Calculated properties

formula, space group, functional, result
SrMn2O3, P-3m1, r2SCAN+U, volume of the unit cell 76.62 Å³; number of formula units Z 1
TaNb3Bi4, Pmm2, PBEsol, volume of the conventional unit cell 182.1 Å³; number of formula units Z 1
La4InSbSe2, P2/m, r²SCAN, conventional cell volume 256.6 Å³; number of atoms in the cell 8
Cs2NaLaAs2, P-4m2, r²SCAN, volume of the conventional unit cell 221.9 Å³; number of formula units Z 1
C11H11F3O4, C2, r2SCAN+rVV10, cell volume V 1002 Å³; number of atoms in the cell 116
ScTiW2B6, Amm2, r²SCAN, volume of the unit cell 191.4 Å³; number of atoms in the cell 20
MgBeSe2, I-42d, r2SCAN+rVV10, cell volume V 338.2 Å³; number of atoms in the cell 16
Cu7Ge, Fm-3m, LDA, conventional cell volume (Z = 4) 361.6 Å³
ordered SnS0.75Te0.25, Cmmm, PET-OMat-S (machine-learned potential), cell volume 430.8 Å³; number of atoms in the cell 16
In2GaSb2As, Imm2, PBE+D2, unit-cell volume 356.9 Å³; number of atoms in the cell 12
L21 Co2CrSi, -, PBE, cell volume (Z = 4) 178.9 Å³
La2GaAlO6, C2/m, LDA, unit cell volume 219.2 Å³; number of formula units Z 2; volume per atom 10.96 Å³
CoPS, Pmn21, r²SCAN, unit cell volume (6 atoms) 80.70 Å³
GdEu2Rh7B2, P63/mmc, PBE+U, unit cell volume 393.4 Å³; number of atoms in the cell 24; volume per atom 16.39 Å³
AlMo, C2/m, r2SCAN+SOC, cell volume V 182.5 Å³; number of formula units Z 6
GdCo4Sn6, I-42m, r²SCAN, unit cell volume (22 atoms) 414.7 Å³; volume per atom 18.85 Å³
InGaS, P-3m1, r2SCAN+rVV10, cell volume V (Z = 2) 140.2 Å³
KScHf2O6, Amm2, RPBE, unit-cell volume (20 atoms) 288.4 Å³
La2RuSe, R-3m, PBEsol, "cell volume V (hexagonal axes, Z = 3) 318.7 Å³"
half-Heusler TiPtSn, -, AM05, volume of the unit cell 232.4 Å³; number of formula units Z 4
MnFe6PtN2, P4/mmm, r²SCAN, volume of the unit cell 113.1 Å³; number of formula units Z 1
W3MoC4, Cmm2, rVV10, volume of the conventional unit cell (16 atoms) 171.2 Å³
MoO3, Pmc21, r²SCAN, volume of the conventional unit cell (Z = 4) 218.4 Å³; volume per atom 13.65 Å³
ScAsO3, R3m, PBEsol0+SOC, unit cell volume (hexagonal axes) 211.9 Å³; number of formula units Z 3